Calculated properties

We ran PBEsol+DMFT on Ni2In3Bi in Fmm2, No. 42 and found that its Sommerfeld parameter γ is 8.352 mJ/(mol K²).

Measurements on Cu3SbSe4 (I-42m) find a density of 6 g/cm³ (298 K, pycnometric) and a formation enthalpy of -178.6 kJ/mol (298 K, EMF). When permingeatite (Cu3SbSe4) is calculated with DFT (r2SCAN), the ΔE_hull is 0.0 meV per atom, the cohesive energy per atom is 3.28 eV atom⁻¹, the total density of states (TDOS) at EF is 0.24 per eV per atom, the γ_band is 4.48 mJ/(mol K²), the theoretical density is 5.76 g cm⁻³ and the ΔHf (incl. SOC) is -0.231 eV atom⁻¹.

When MgAg2Zn2 in C2/m is calculated with DFT (r2SCAN), the ΔE_hull is 36 meV per atom, the cohesive energy per atom is 2.16 eV atom⁻¹, the total density of states (TDOS) at EF is 0.24 per eV per atom, the γ_band is 2.80 mJ/(mol K²) and the theoretical density is 7.61 g cm⁻³.

When Ni3Cu in P4/mmm, No. 123 is calculated with DFT (r2SCAN), the ΔE_hull is 32 meV per atom, the cohesive energy per atom is 4.43 eV atom⁻¹, the total density of states (TDOS) at EF is 0.78 per eV per atom, the γ_band is 7.36 mJ/(mol K²) and the theoretical density is 9.28 g cm⁻³.

We ran PBEsol+DMFT on Y2CoPt in P4/mmm (on the lattice of Y2CoNi) and found that its Sommerfeld parameter γ is 17.076 mJ/(mol K²).

When WPd6Au2 in C2/m, No. 12 is calculated with PBEsol+DMFT, the Sommerfeld parameter γ is 15.129 mJ/(mol K²).

When Ti4TaZn3 in P4/mmm, No. 123 is calculated with DFT (r2SCAN), the ΔE_hull is 41 meV per atom, the cohesive energy per atom is 4.05 eV atom⁻¹, the total density of states (TDOS) at EF is 0.60 per eV per atom, the γ_band is 11.36 mJ/(mol K²), the theoretical density is 7.35 g cm⁻³ and the ΔHf (incl. SOC) is -0.162 eV atom⁻¹.

When In3Te4 in R-3m is calculated with r2SCAN+rVV10, harmonic, at constant volume, the lattice specific heat at 298 K in the harmonic approximation (r2SCAN) is 171.5 J/(mol K).